Ru2MoSc3 [No. 123]; HSE06; calculated E_gap: 0.0 eV
MnV7 [No. 139]; HSE06; calculated E_gap: 0.0 eV
SrSnTeO6 [P312]; PBE0; calculated E_gap: 5.4 eV
In2GaAlAs4 [P3m1]; HSE06; calculated E_gap: 0.7 eV
Ca4P6N12S [No. 217]; HSE06; calculated E_gap: 5.5 eV
C8H4P2 [No. 14]; HSE06+D3; calculated E_gap: 2.8 eV
FeLiSi2O6 [No. 15]; r2SCAN+U; calculated E_gap: 2.9 eV
AlTaTi(10-10) [No. 194], d_slab = 7.9 Å; SCAN+rVV10; calculated E_gap: 0.0 eV
AlMn2Hf3 [No. 123]; r2SCAN; calculated E_gap: 0.0 eV
KI [Fm-3m]; r2SCAN, corrected for spin-orbit coupling; calculated E_gap: 4.3 eV; vs measured: band gap = 6.0 eV (rocksalt)
AgKRbSb [No. 40]; HSE12; calculated E_gap: 1.9 eV
Sn3SiC6 [R3m]; BEEF-vdW; calculated E_gap: 0.0 eV
ZnNa2B6O11 [No. 15]; HSE06; calculated E_gap: 6.7 eV
wurtzite BeS [No. 186], under 8 GPa; HSE12s; calculated E_gap: 4.4 eV; vs measured: BeS (F-43m) at ambient pressure: band gap = 5.5 eV
Al5Ni [No. 140]; WC; calculated E_gap: 0.0 eV
Cr2GaRb3Cl9 [No. 164]; HSE06; calculated E_gap: 0.0 eV
In2Ag2Se3S [No. 5]; r2SCAN; calculated E_gap: 0.5 eV
Zn2HgCdTe4 [No. 8]; DD-RSH-CAM; calculated E_gap: 1.5 eV
HfSr2Se4 [No. 55]; HSE06; calculated E_gap: 1.9 eV
SnGeO4 [I-4]; r2SCAN+rVV10; calculated E_gap: 3.4 eV
PtAg4 [R-3m]; r2SCAN; calculated E_gap: 0.0 eV
Pu2CrNa3Se6 [No. 12]; HSE06; calculated E_gap: 1.1 eV
Np2AgK3O9 [No. 164]; r2SCAN; calculated E_gap: 0.4 eV
Rh3ZrTi2 [No. 123]; HSE12; calculated E_gap: 0.0 eV